Simulation summary

ordered Ta0.5Nb1.5Ru [Amm2, No. 38] by HSE06 hybrid DFT → unit cell volume (12 atoms) 196.2 Å³
delafossite AgAlO2 [R-3m, No. 166] by DFT-LDA → conventional cell volume (hexagonal axes, 12 atoms) 127.9 Å³, volume per atom 10.66 Å³
HfTiRuN3 [I4mm] by MACE-MPA-0 (machine-learned potential) → volume of the unit cell 125.8 Å³, number of formula units Z 2
SrCa2LaPd [P4/mmm] by r2SCAN meta-GGA → volume of the conventional unit cell (Z = 1) 194.1 Å³
Sr2NiWO6 (strontium nickel tungsten oxide) [I4/m, No. 87] by r2SCAN meta-GGA → conventional cell volume 244.2 Å³, number of formula units Z 2, volume per atom 12.21 Å³
Ge1 In1 K1 Te4 [I-4, No. 82] by r2SCAN+rVV10 → unit cell volume 515.8 Å³, number of formula units Z 2
MgHg2ZnTe4 [P-4m2] by r2SCAN meta-GGA → cell volume V (8 atoms) 265.7 Å³
Cs-Ga-Pb compound Cs3GaPb4 [Cmc21, No. 36] by r2SCAN meta-GGA → unit-cell volume 1556 Å³, number of formula units Z 4
Nb4O5 [I4/m] by r2SCAN meta-GGA → conventional cell volume 198.2 Å³, number of atoms in the cell 18
NaTl3Ce2S6 (sodium thallium cerium sulfide) [C2/m, No. 12] by r2SCAN+rVV10 → unit cell volume 634.6 Å³, number of atoms in the cell 24
Ni-Au compound Ni4Au [R-3m, No. 166] by DFT (PBEsol) → unit cell volume (hexagonal axes, Z = 3) 180.4 Å³
La-Sc compound La7Sc [P-6m2, No. 187] by DFT (PBEsol) → unit cell volume 263.4 Å³, number of atoms in the cell 8
Ag1 O3 Te1 [R-3, No. 148] by r2SCAN meta-GGA → conventional cell volume (hexagonal axes, 30 atoms) 383.1 Å³
WTe2 [Pmn21] by r2SCAN+rVV10 → cell volume 315.8 Å³, number of atoms in the cell 12
TiW5Sb2 [P-4m2] by MACE-MPA-0 (machine-learned potential) → conventional cell volume 134.9 Å³, number of atoms in the cell 8
Ga4N3Sb [Pm] by DFT-LDA → unit cell volume (Z = 1) 123.7 Å³
LaY2Si6 (lanthanum yttrium silicide) [R-3m, No. 166] by DFT (PBEsol) → volume of the conventional unit cell (hexagonal axes, 27 atoms) 524.6 Å³
LiGeSbF6 [P3] by r2SCAN+rVV10 → cell volume V 123.1 Å³, number of formula units Z 1
LiCuMnO2 (lithium copper manganese oxide) [Pnma, No. 62] by PBE+U → cell volume V (Z = 4) 225.2 Å³
Rb4IrF10 (rubidium iridium fluoride) [I4/m, No. 87] by r2SCAN meta-GGA → unit-cell volume (Z = 2) 568.8 Å³, volume per atom 18.96 Å³
wurtzite InP by DFT (PBE) → unit cell volume 105.9 Å³, number of atoms in the cell 4, volume per atom 26.47 Å³
Sr2Mg16Zn [R3m] by r2SCAN meta-GGA → unit-cell volume (hexagonal axes) 1436 Å³, number of formula units Z 3
CsIrO3 (cesium iridium oxide) [P63/mmc, No. 194] by r2SCAN meta-GGA → volume of the unit cell (30 atoms) 547.5 Å³
Sr2IrAuN (strontium iridium gold nitride) [P4/mmm, No. 123] by r2SCAN meta-GGA → cell volume 110.3 Å³, number of formula units Z 1